{"compound": "Ba2Ga7Si", "space_group": "P-4m2", "method": "r²SCAN", "unit-cell volume [Å³]": 222.0, "number of formula units Z": 1}
{"compound": "PtPd5Ge2Si", "space_group": "Pm", "method": "GGA-PBE", "unit-cell volume (Z = 1) [Å³]": 137.0}
{"compound": "SnCuO2", "space_group": "P4mm", "method": "r²SCAN+rVV10", "remark": "doubtful: it relaxed to a cell whose proportions differ from the given one's by over 8%", "unit-cell volume [Å³]": 62.63, "number of atoms in the cell": 4}
{"compound": "beta-WB", "space_group": "Cmcm", "method": "r²SCAN", "unit-cell volume (Z = 4) [Å³]": 82.80}
{"compound": "MgPt6Ga", "space_group": "P4/mmm", "method": "MACE-MPA-0 (machine-learned potential)", "unit-cell volume [Å³]": 123.3, "number of atoms in the cell": 8}
{"compound": "Ta2MnRu3", "space_group": "P4/mmm", "method": "r²SCAN", "unit-cell volume [Å³]": 91.62, "number of atoms in the cell": 6, "volume per atom [Å³]": 15.27}
{"compound": "C14H14I6Sn", "space_group": "Cc", "method": "HSE06", "unit-cell volume (Z = 4) [Å³]": 2688}
{"compound": "Ni7Pd3", "space_group": "C2/m", "method": "r²SCAN", "unit-cell volume (20 atoms) [Å³]": 240.0}
{"compound": "CdIn2SnAs3P", "space_group": "Cm", "method": "PET-OMat-S (machine-learned potential)", "unit-cell volume (16 atoms) [Å³]": 460.3, "volume per atom [Å³]": 28.77}
{"compound": "RbPdO6Br", "space_group": "P312", "method": "GGA-PBEsol", "unit-cell volume (Z = 1) [Å³]": 137.9}
{"compound": "KGaTe2", "space_group": "I4/mcm", "method": "r²SCAN", "unit-cell volume [Å³]": 522.1, "number of atoms in the cell": 16}
{"compound": "Y5IrRhO12", "space_group": "C2", "method": "GGA-PBEsol", "unit-cell volume (Z = 2) [Å³]": 491.2}